Calculated properties

formula	space group	case	functional	result
HgNa₂Te₂	No. 122	(110) surface plane	r2SCAN+rVV10	surface ionization potential 5.19 eV
NpH3	P-3m1	+1.2% biaxial strain in the (0001) plane	PBEsol	density of states N(E) averaged over approximately E_F ± 0.4 eV 1.125 states/eV per atom; energy difference ΔE with respect to the unstrained lattice 1.853 meV/atom; average in-plane normal stress (+ tensile, − compressive) 2.345 GPa
Na₇K₂Sb₃	No. 194	-	HSEsol	volume per atom 31.2 Å³ per atom
RhB (rhodium monoboride)	No. 62	-	r2SCAN	formation energy per atom -0.36 eV/atom